BiTeCl (bismuth tellurochloride) (space group P6_3mc, no. 186), electrons in the conduction band by r2SCAN with spin–orbit coupling (remark: The undoped crystal's own electrons and holes change the coefficient by 10 μV/K or more up to 10¹⁸ per cm³ at 900 K, and the second set's often at heavier doping and lower temperature too. Those values hang on the gap, and on giving electrons and holes the same relaxation time. r2SCAN usually makes a gap too narrow. HSE06 gives these bands a gap of 0.78 eV) -> highest power factor over relaxation time (300 K) 2.6 ×10¹⁰ W/(m K² s), highest power factor over relaxation time (600 K) 8.1 ×10¹⁰ W/(m K² s), highest power factor over relaxation time (900 K) 14 ×10¹⁰ W/(m K² s)
AuPd14Zr (space group P4/mmm, no. 123) by DFT-r2SCAN -> reflectance (450 nm) 59 %, reflectance (550 nm) 62 %, reflectance (633 nm) 68 %, reflectance (650 nm) 68 %